Computed values

Within r²SCAN, orthorhombic Li2NaSb in Imm2 is found to have an electronic part of the relative permittivity (εel) of 8.02, a lowest zone-center optical phonon frequency of 21 1/cm, a max. Gamma-point phonon frequency (incl. LO/TO splitting) of 354 1/cm and a mean wavenumber of the polar vibrational modes of 28 1/cm.
In the lab, WS2 (3R, R3m) shows an electronic permittivity of 19 (in the basal plane, 298 K, derived from reflectance at 0.83 um). Within r²SCAN, WS2 in P31m is found to have an electronic part of the relative permittivity (εel) of 17.98.